DFT results

amorphous Ti28.8Pb2.7Nb2.4O66.2 was studied in r2SCAN+rVV10 (remark: a learned potential made the glass), where its glass-limit thermal conductivity at room temperature from Cahill's formula equals 1.1 W/m-K, its Cahill–Pohl κ_min in the high-temperature limit equals 1.2 W/m-K, its longitudinal sound velocity v_l equals 5.62 km/s and its shear-wave velocity V_S equals 2.90 km/s.